Calculations on ScPt3In2 (Cmmm) with r²SCAN yield an average Bader volume of Sc of 9.8 Å^3, an average Bader volume of Pt of 21.8 Å^3 and an average Bader volume of In of 15.3 Å^3. With r²SCAN, we obtain for CoPtY₂ (Amm2, #38) an average Bader volume of Y of 16.5 Å^3, an average Bader volume of Co of 24.0 Å^3 and an average Bader volume of Pt of 30.6 Å^3. Calculations on F₂H₄N₂Sn (C2/m, #12) with r2SCAN+rVV10 yield an average Bader volume of Sn of 10.6 Å^3, an average Bader volume of N of 14.8 Å^3, an average Bader volume of H of 2.9 Å^3 and an average Bader volume of F of 15.4 Å^3. Calculations on CrCsGeTe₃ (P2₁/m, #11) with r2SCAN+rVV10 yield an average Bader volume of Cs of 38.4 Å^3, an average Bader volume of Cr of 12.4 Å^3, an average Bader volume of Ge of 20.9 Å^3 and an average Bader volume of Te of 41.1 Å^3. With r²SCAN, we obtain for La2AgZn (Fm-3m) an average Bader volume of La of 25.4 Å^3, an average Bader volume of Ag of 30.3 Å^3 and an average Bader volume of Zn of 28.0 Å^3. With r2SCAN+rVV10, we obtain for C₆H₆AgN₃O₅ (P1̄, #2) an average Bader volume of Ag of 19.1 Å^3, an average Bader volume of C of 8.1 Å^3, an average Bader volume of O of 14.6 Å^3, an average Bader volume of N of 11.4 Å^3 and an average Bader volume of H of 3.8 Å^3. With r²SCAN, we obtain for Al₅Ti₃ (P4/mmm, #123) an average Bader volume of Ti of 12.6 Å^3 and an average Bader volume of Al of 17.7 Å^3. With r²SCAN, we obtain for La₂Sc₃Si₄ (P2₁/c, #14) an average Bader volume of La of 23.1 Å^3, an average Bader volume of Sc of 12.5 Å^3 and an average Bader volume of Si of 29.0 Å^3. Calculations on HfIn₃Rh₄ (I4/mmm, #139) with r²SCAN yield an average Bader volume of Hf of 12.6 Å^3, an average Bader volume of Rh of 18.5 Å^3 and an average Bader volume of In of 15.3 Å^3. With r²SCAN, we obtain for CoGaIrMn (F4̄3m, #216) an average Bader volume of Mn of 9.9 Å^3, an average Bader volume of Co of 11.8 Å^3, an average Bader volume of Ir of 19.7 Å^3 and an average Bader volume of Ga of 11.1 Å^3. With r²SCAN, we obtain for Co₂GaLa₂ (Immm, #71) an average Bader volume of La of 23.1 Å^3, an average Bader volume of Co of 19.0 Å^3 and an average Bader volume of Ga of 20.4 Å^3. Calculations on CsYSnI6 (P312) with r2SCAN+rVV10 yield an average Bader volume of Cs of 41.6 Å^3, an average Bader volume of Y of 16.1 Å^3, an average Bader volume of Sn of 25.1 Å^3 and an average Bader volume of I of 55.8 Å^3. Calculations on Cr(NH3)F3 (Aem2) with r2SCAN+U+rVV10 yield an average Bader volume of Cr of 7.6 Å^3, an average Bader volume of N of 13.9 Å^3, an average Bader volume of H of 2.7 Å^3 and an average Bader volume of F of 14.0 Å^3. Calculations on F₆MgPdZn (P3̄1c, #163) with r²SCAN yield an average Bader volume of Mg of 4.4 Å^3, an average Bader volume of Zn of 8.5 Å^3, an average Bader volume of Pd of 15.0 Å^3 and an average Bader volume of F of 13.3 Å^3. With r2SCAN+U, we obtain for CaMg₁₄MnO₁₆ (Pmmm, #47) an average Bader volume of Ca of 9.6 Å^3, an average Bader volume of Mg of 4.6 Å^3, an average Bader volume of Mn of 8.9 Å^3 and an average Bader volume of O of 14.3 Å^3. With r²SCAN, we obtain for Al₂MnRu (P4/mmm, #123) an average Bader volume of Mn of 15.5 Å^3, an average Bader volume of Ru of 24.1 Å^3 and an average Bader volume of Al of 7.5 Å^3. Calculations on Th2Zn17-type Co₁₇Gd₂ with r²SCAN yield an average Bader volume of Gd of 15.9 Å^3 and an average Bader volume of Co of 12.2 Å^3. With r²SCAN, we obtain for CsH₃KNa (P2₁/m, #11) an average Bader volume of Cs of 40.0 Å^3, an average Bader volume of K of 23.9 Å^3, an average Bader volume of Na of 10.8 Å^3 and an average Bader volume of H of 19.6 Å^3. Calculations on In2HfI4Br2 (C2/m) with r2SCAN+rVV10 yield an average Bader volume of In of 32.7 Å^3, an average Bader volume of Hf of 13.4 Å^3, an average Bader volume of I of 43.9 Å^3 and an average Bader volume of Br of 36.4 Å^3. Calculations on C₁₅H₁₆O₅ (P1̄, #2) with r2SCAN+rVV10 yield an average Bader volume of C of 8.6 Å^3, an average Bader volume of H of 6.5 Å^3 and an average Bader volume of O of 15.7 Å^3. With r2SCAN+U, we obtain for Co₂F₅ (P1̄, #2) an average Bader volume of Co of 8.2 Å^3 and an average Bader volume of F of 12.9 Å^3. With r2SCAN+rVV10, we obtain for BrCl₅Cs₂Th (I4mm, #107) an average Bader volume of Cs of 38.7 Å^3, an average Bader volume of Th of 19.8 Å^3, an average Bader volume of Br of 38.5 Å^3 and an average Bader volume of Cl of 34.3 Å^3. With r²SCAN, we obtain for La₆Ni₂Ru (P2₁/c, #14) an average Bader volume of La of 30.4 Å^3, an average Bader volume of Ni of 27.9 Å^3 and an average Bader volume of Ru of 28.7 Å^3. With r2SCAN+U, we obtain for FeRh2O6 (P-31m) an average Bader volume of Fe of 7.8 Å^3, an average Bader volume of Rh of 10.2 Å^3 and an average Bader volume of O of 10.8 Å^3.